First-principles data

HSE06 with spin–orbit coupling predicts that electrons in In2Si2O7 (C2/m) has a Seebeck coefficient at 600 K (doping 1e+18 per cm³) of -461 μV/K, a Seebeck coefficient at 600 K (doping 1e+19 per cm³) of -266 μV/K and a Seebeck coefficient at 600 K (doping 1e+20 per cm³) of -102 μV/K.
r2SCAN+rVV10 predicts that Cu2RbCsS2 (P21/m, #11) has an elastic constant (C11) of 37.6 GPa, an elastic constant (C12) of 15.2 GPa, an elastic constant (C13) of 16.3 GPa, an elastic constant (C22) of 47.2 GPa, an elastic constant (C23) of 12.0 GPa and an elastic constant (C33) of 24.0 GPa.
r²SCAN predicts that CoCeSi (P4/nmm, #129) has a field gradient Vzz (Co) of -3.50 ×10²¹ V/m², a field gradient's asymmetry (Co) of 0.00, a quadrupole coupling size (Co) of 35.5 MHz, a highest NQR line (Co) of 7.61 MHz, a field gradient Vzz (Si) of 0.76 ×10²¹ V/m² and a field gradient's asymmetry (Si) of 0.00.
r²SCAN predicts that WSnCu6Se8 (F-43m, #216) has a theoretical band gap with spin-orbit coupling of 0.35 eV.
r2SCAN+rVV10 gives Na3KRb2Br6 (C2/m, #12) an energy above hull of 26 meV/atom, a cohesive energy of 3.11 eV/atom and a density of 3.32 g/cm³.
r²SCAN gives Sc3BO6 (Cmc21, #36) a hole mass (along c) of 0.68 m_e, a hole mass (along b) of 8.3 m_e and a hole mass (along a) of 11 m_e.
HSE06 with spin–orbit coupling gives mobile electrons in MgCu2-type Pd2Ba a Seebeck coefficient at 300 K (doping 1e+18 per cm³) of -29 μV/K, a Seebeck coefficient at 300 K (doping 1e+19 per cm³) of -29 μV/K, a Seebeck coefficient at 300 K (doping 1e+20 per cm³) of -30 μV/K and a Seebeck coefficient at 300 K (doping 1e+21 per cm³) of -30 μV/K.
PET-OMat-S (machine-learned potential) predicts that Cr2Ti (Fd-3m, #227) has a lowest optical phonon at the zone centre (negative if imaginary) of 230.6 cm⁻¹.
r²SCAN gives GaFe6Mn (P-6m2, #187) an electrons per atom (filled shells, Mn 3d) of 5.5, a band centre from the Fermi level (filled shells, Mn 3d) of -3.71 eV, an electrons per atom (filled shells, Fe 3d) of 6.8, a band centre from the Fermi level (filled shells, Fe 3d) of -2.46 eV, an electrons per atom (filled shells, Ga 4s) of 1.3 and a band centre from the Fermi level (filled shells, Ga 4s) of -7.58 eV.
r²SCAN gives CuPtNb6 (Pm-3, #200) a field gradient Vzz (Nb) of 9.16 ×10²¹ V/m², a field gradient's asymmetry (Nb) of 0.46, a quadrupole coupling size (Nb) of 70.8 MHz, a highest NQR line (Nb) of 11.6 MHz, a field gradient Vzz (Pt) of 0.00 ×10²¹ V/m² and a field gradient Vzz (Cu) of 0.00 ×10²¹ V/m².
GGA-PBEsol predicts that gamma′-Co3Nb has a density of states within about 0.4 eV of the Fermi level of 1.081 states/eV per atom.
r2SCAN+rVV10 gives the (110) surface plane of GaCd2CuTe4 (I-4, #82) a surface energy of 0.7 J/m2.
r²SCAN gives In2KRbO2 (Cm, #8) an energy above hull of 45 meV/atom, a cohesive energy of 3.26 eV/atom and a density of 4.44 g/cm³.
r²SCAN predicts that K3TlF4 (Amm2) has a hole mass (along a) of 0.64 m_e, a hole mass (along b) of 0.65 m_e and a hole mass (along c) of 0.65 m_e.
PBEsol+D3 gives SrBaTe2 (R-3m, #166) (+3% uniaxial strain along [11-20], other dimensions held) a theoretical band gap of 1.8 eV.
r²SCAN gives VThN3 (P1, #1) an electrons per atom (filled shells, Th 6d) of 1.5, a band centre from the valence band top (filled shells, Th 6d) of -3.29 eV, an electrons per atom (filled shells, Th 5f) of 0.7, a band centre from the valence band top (filled shells, Th 5f) of -1.95 eV, an electrons per atom (filled shells, V 3d) of 3.1 and a band centre from the valence band top (filled shells, V 3d) of -3.30 eV.